Calculated properties

Q: What does GGA-PBEsol give for NbCo2Al (P4/mmm)?
A: The unit-cell volume is 51.16 Å³ and the number of formula units Z is 1.

Q: What does GGA-PBEsol give for AlInO2 (I4mm)?
A: The unit-cell volume (8 atoms) is 120.1 Å³ and the volume per atom is 15.01 Å³.

Task: estimate the GGA-PBEsol result for Ag3Cu2Pt2 (Fmmm).
Answer: unit-cell volume 408.4 Å³ and number of atoms in the cell 28

Task: estimate the GGA-PBEsol result for ScCu3Se3 (R-3).
Answer: unit-cell volume (hexagonal axes, Z = 6) 748.8 Å³

Q: What does GGA-PBEsol give for InBi (indium bismuthide) (R-3m)?
A: The unit-cell volume (hexagonal axes) is 170.7 Å³ and the number of formula units Z is 3.

Task: estimate the r²SCAN result for Ta2MoSn (P4/nmm).
Answer: unit-cell volume 151.8 Å³ and number of formula units Z 2

Q: What does SOGGA give for CuCrO2 (cuprous chromite) (Cmcm)?
A: The unit-cell volume is 166.2 Å³, the number of atoms in the cell is 16 and the volume per atom is 10.39 Å³.

Task: estimate the GGA-PBEsol result for MnFe2PdCo2 (P4mm).
Answer: unit-cell volume (6 atoms) 71.86 Å³